r2SCAN meta-GGA predicts that orthorhombic La2AuZn3 (space group Fmmm, No. 69) has a magnetic moment of 0.00 μB/formula unit.

r2SCAN+U+rVV10 gives BSCCO-2212 (Sr2CaBi2Cu2O8) (space group Ccc2, No. 37) a total magnetic moment of 0.00 μB per formula unit.

HSE06 hybrid DFT predicts that MgCrRh4Ga2 (space group P4/mmm) has a net moment per formula unit of 0.00 μB.

r2SCAN+rVV10 predicts that rhombohedral KBiTi2O6 (space group R3, No. 146) has a magnetic moment of 0.00 μB/formula unit.

r2SCAN meta-GGA predicts that monoclinic Sm2Mo2C3 (space group C2/m, No. 12) (remark: other calculations of this phase find no net moment) has a total spin moment of 11.16 μB/formula unit.

r2SCAN meta-GGA gives tetragonal Hf3Co4Al (space group P4/mmm, No. 123) a magnetic moment per formula unit of 3.03 μB.

r2SCAN meta-GGA predicts that cubic NiHgF3 (space group Pm-3m, No. 221) (remark: another spin order may be lower) has a net magnetic moment of 2.49 μB/formula unit.

r2SCAN meta-GGA predicts that orthorhombic SrMnRhAs2 (space group F222, No. 22) has a net magnetic moment of 0.00 μB per formula unit.

r2SCAN meta-GGA predicts that TiMnAu4 (space group P4/mmm) has a magnetic moment of 3.34 μB/formula unit.

r2SCAN meta-GGA predicts that Ba2RhPd (space group R-3m) (remark: the magnetic order is undecided) has a total spin moment of 0.59 μB/formula unit.

r2SCAN+U gives orthorhombic LiTiO(PO4) a magnetic moment of 0.00 μB per formula unit.

r2SCAN meta-GGA predicts that orthorhombic ScIrSi (space group Pnma, No. 62) has a total spin moment of 0.00 μB per formula unit.

AM05 predicts that rhombohedral Ba4TiRu3O12 (space group R-3m, No. 166) (remark: other calculations of this phase find no net moment) has a net magnetic moment of 2.47 μB per formula unit.

r2SCAN meta-GGA gives orthorhombic BaCaTc2O6 (space group Cmcm, No. 63) a total magnetic moment of 0.00 μB per formula unit.

PBEsol+U predicts that rhombohedral MnHfF6 (space group R-3, No. 148) (remark: other calculations of this phase find no net moment) has a magnetic moment per formula unit of 5.00 μB.

DFT (PBEsol) gives rhombohedral BaCoS2O8 (space group R-3, No. 148) a magnetic moment of 3.0 μB/formula unit.

r2SCAN+rVV10 predicts that NaTaWN4 (space group Pnma) has a net moment of 0.00 μB/formula unit.

r2SCAN+rVV10 gives monoclinic Rb2Pt3O8 (space group C2/m, No. 12) (remark: the magnetic order is undecided) a total spin moment of 0.00 μB per formula unit.

PBEsol+SOC gives tetragonal Cu2Co8In5Ga (space group I4/mmm, No. 139) (remark: another spin order may be lower) a net magnetic moment of 2.70 μB per formula unit.

r2SCAN meta-GGA gives orthorhombic K2NaSbS3 (space group Cmc21, No. 36) a magnetic moment of 0.00 μB per formula unit.

r2SCAN meta-GGA predicts that orthorhombic Cr3AlB4 (space group Pmmm, No. 47) has a magnetic moment of 0.00 μB per formula unit.

HSE06 hybrid DFT predicts that NaAg(OH)2 (space group C2/m) has a total magnetic moment of 0.00 μB/formula unit.

DFT (PBE) predicts that tetragonal LaOsGe (space group P4/nmm, No. 129) has a total spin moment of 0.00 μB/formula unit.

HSEsol predicts that K7Ba8InNb8S32 (space group P1) has a net magnetic moment of 0.00 μB/formula unit.

BEEF-vdW gives TiCo2Sn (space group I4/mmm) (remark: another spin order may be lower) a total magnetic moment per formula unit of 2.0 μB.

r2SCAN+rVV10 predicts that C26H20Eu2N4O18 (space group P-1) has a total magnetic moment of 6.00 μB/formula unit.

r2SCAN meta-GGA gives monoclinic KLaI4 (space group P2/c, No. 13) a magnetic moment per formula unit of 0.00 μB.

DFT-LDA gives monoclinic CuBi2O6 (space group C2, No. 5) a net magnetic moment of 0.00 μB per formula unit.

r2SCAN+rVV10 predicts that rhombohedral Cs2Re2S5 (space group R-3c, No. 167) has a total magnetic moment of 0.00 μB per formula unit.

r2SCAN meta-GGA predicts that chalcopyrite AgAlTe2 has a net magnetic moment of 0.00 μB per formula unit.

r2SCAN meta-GGA predicts that monoclinic Cu2InCrS4 (space group Pm, No. 6) has a net magnetic moment of 0.00 μB/formula unit.

DFT (PBE) gives tetragonal Tl2Pb2CrO6 (space group I4/mmm, No. 139) (remark: another spin order may be lower) a total spin moment per formula unit of 1.31 μB.